* Nb2InO6 [C2/m], at 4 GPa: r²SCAN volume 12.9 Å³/atom